First-principles data

## RbNaIrF6 [P312]
HISS results
calculated bandgap: 3.35 eV

## CSn2Pb [Pmn2_1, no. 31]
r²SCAN results
calculated bandgap: 0.00 eV

## RbPu(AsO4)2 [P-1, no. 2]
HSE06 results
calculated bandgap: 2.69 eV

## Mn3Ta2O8 [I4_1/a, no. 88], based on the r²SCAN + U crystal structure
HSE06 results
calculated bandgap: 3.82 eV

## La2PSb [R-3m]
PBEsol results
calculated bandgap: 0.00 eV

## HgVO3 [P-1]
HSEsol results
calculated bandgap: 2.35 eV

## LiFeF4 [C2/c]
HSE06 results
calculated bandgap: 5.30 eV

## AgMg2F5 [Cmcm]
HSE06 results
calculated bandgap: 4.33 eV

## Ba2MnPuO6 [Fm-3m, no. 225]
HSE06 results
calculated bandgap: 0.63 eV

## Rb3Pu3NbS8 [R-3m, no. 166]
HSE06 results
calculated bandgap: 0.77 eV

## RbSrSi2NH6F22 [P1, no. 1], start: r²SCAN
GW (G0W0 from r²SCAN) results
calculated bandgap: 10.96 eV

## Pb2Sb2S3Po2 [P-3m1, no. 164]
MS0 results
remark: doubtful: the gap is so narrow that the bands may be crossed or inverted
calculated bandgap: 0.09 eV

## Rb2SrCdAs2 [P-4m2, no. 115]
HSE06 results
calculated bandgap: 1.14 eV

## PtAl2 (platinum dialuminide) [I4/mmm, no. 139]
SCAN results
calculated bandgap: 0.00 eV
observed: PtAl2 (Fm-3m): band gap = 0 eV (a metal, no gap)

## CsRhF4 [P-1]
HSE06 results
calculated bandgap: 4.13 eV

## LaBiS3 [P2_1/c, no. 14]
r²SCAN+rVV10 results
calculated bandgap: 1.89 eV